At the r²SCAN+rVV10 with HSE06 band edges level, an Ag vacancy defect ($\mathrm{Vac_{Ag}}$) in tetragonal AgCu$_{2}$NbSe$_{4}$ (P$\bar{4}$2m, No. 111) shows a transition level above valence band (0/-1) of 0.22 eV and a transition level below conduction band (0/-1) of 1.80 eV.

According to HSE06 hybrid DFT, the vacancy-Zr pair ($\mathrm{Vac_{O}}$–$\mathrm{Zr_{Si}}$) in alpha-quartz silicon(IV) oxide (remark: Zr_Si–v_O(+2) may not be converged) has a transition level above valence band (+2/0) of 3.29 eV and a transition level below conduction band (+2/0) of 4.49 eV.

At the r2SCAN meta-GGA level, the W-S pair ($\mathrm{W_{Hf}}$–$\mathrm{S_{O}}$) in monoclinic hafnium(IV) oxide (P2$_{1}$/c, No. 14) (remark: a level of S_O–W_Hf may be missing) shows a transition level above valence band (+4/+2) of 0.71 eV, a transition level above valence band (+2/+1) of 2.20 eV, a transition level above valence band (+1/0) of 2.55 eV and a transition level above valence band (0/-1) of 3.80 eV.

According to r²SCAN with HSE06 band edges, a Li atom occupying a Zn lattice site ($\mathrm{Li_{Zn}}$) in triclinic AgInS$_{5}$Zn$_{3}$ (P1, No. 1) (site 1a: 0.5 0.34 0.01) (remark: further charges may be stable) has a transition level above valence band (0/-1) of 0.26 eV and a transition level below conduction band (0/-1) of 2.15 eV.

According to r²SCAN+rVV10 with HSE06 band edges, Ni on Sc's site in ScOCl (Pmmn) (remark: further charges may be stable) has a transition level above valence band (-2/-3) of 5.54 eV and a transition level below conduction band (-2/-3) of 0.45 eV.

At the DD-RSH-CAM level, a native Rb interstitial ($\mathrm{Rb_{i}}$) in rhombohedral DyRbS$_{2}$ (R$\bar{3}$m, No. 166) (remark: 4f levels left out) shows a transition level above valence band (+1/0) of 3.89 eV and a transition level below conduction band (+1/0) of 0.06 eV.

According to HSE06 hybrid DFT, a Cd vacancy defect ($\mathrm{Vac_{Cd}}$) in orthorhombic Cd$_{3}$S$_{2}$Se (Fdd2, No. 43) (16b (0.01, 0.08, 0.5)) (remark: further charges may be stable) has a transition level above valence band (+2/0) of 0.65 eV, a transition level below conduction band (+2/0) of 1.25 eV, a transition level above valence band (0/-2) of 0.99 eV and a transition level below conduction band (0/-2) of 0.91 eV.

At the r²SCAN with HSE06 band edges level, Li on Cd's site in CdGaON (Pca21) shows a transition level above valence band (0/-1) of 0.82 eV and a transition level below conduction band (0/-1) of 0.83 eV.

At the PBE0 level, the H-Cl pair ($\mathrm{H_{i}}$–$\mathrm{Cl_{O}}$) in alpha-aluminum(III) oxide shows a transition level above valence band (+2/0) of 5.59 eV.

According to DD-RSH-CAM, H at an interstitial site ($\mathrm{H_{i}}$) in chalcopyrite cadmium germanium diarsenide has a transition level above valence band (+1/0) of 0.59 eV and a transition level below conduction band (+1/0) of 0.00 eV.

At the r²SCAN with HSE06 band edges level, a F atom occupying an O lattice site ($\mathrm{F_{O}}$) in monoclinic LaO$_{9}$Ta$_{3}$ (C2/m, No. 12) (Wyckoff site 4i, x = 0.32, y = 0, z = 0.0) shows a transition level above valence band (+1/0) of 3.79 eV and a transition level below conduction band (+1/0) of 0.00 eV.

At the HSE06 hybrid DFT level, an As vacancy defect ($\mathrm{Vac_{As}}$) in tetragonal holmium(III) arsenate (I4$_{1}$/amd, No. 141) (remark: 4f levels left out) shows a transition level above valence band (+2/+1) of 1.36 eV, a transition level below conduction band (+2/+1) of 4.71 eV, a transition level above valence band (+1/-1) of 3.34 eV, a transition level below conduction band (+1/-1) of 2.73 eV, a transition level above valence band (-1/-2) of 4.09 eV and a transition level below conduction band (-1/-2) of 1.98 eV.

According to r²SCAN with HSE06 band edges, interstitial Li in ScF3 (Pm-3m) (remark: further charges may be stable) has a transition level above valence band (+1/0) of 6.80 eV and a transition level below conduction band (+1/0) of 2.00 eV.

At the HSE06 hybrid DFT level, H at an interstitial site ($\mathrm{H_{i}}$) in monoclinic Ag$_{2}$Se$_{3}$Si (P2$_{1}$/c, No. 14) shows a transition level above valence band (+1/-1) of 0.93 eV and a transition level below conduction band (+1/-1) of 0.75 eV.

According to HSE06 hybrid DFT, As on Al's site in CuPt-ordered GaAlAs2 (R3m) has a transition level above valence band (+2/+1) of 0.66 eV, a transition level below conduction band (+2/+1) of 1.05 eV, a transition level above valence band (+1/0) of 1.05 eV and a transition level below conduction band (+1/0) of 0.67 eV.

At the HSE06 hybrid DFT level, Cr on In's site in amorphous InGaZnO4 (mean over sites) (remark: this method failed its lab check; a learned potential made the glass) shows a transition level above valence band (+3/+1) of 0.57 eV and a transition level below conduction band (+3/+1) of 2.13 eV.